When CsLi2TeBr (I4mm, tetragonal) is calculated with DFT-LDA, the volume is 28.1 Å³ per atom.
We ran r²SCAN on RbVO2(IO3)2 (P-1, triclinic) and found that its V quadrupolar coupling constant CQ (absolute value) is 7.32 MHz and its highest pure quadrupole resonance frequency of vanadium is 1.50 MHz.
We ran r²SCAN+rVV10 on MgSnTe2 (P3m1, trigonal) and found that its m*_DOS (electrons) is 0.99 mₑ, its effective density of states in the conduction band at 300 K is 2.5e+19 per cm³, its energy difference between the first and second conduction bands is 0.70 eV, its effective mass (holes) is 0.66 mₑ, its hole DOS effective mass is 2.6 mₑ and its VB effective density of states at 300 K is 1e+20 per cm³.
We ran r²SCAN on Mn3Cu4Ge2 (P-62m) and found that its bulk modulus B0 is 117 GPa.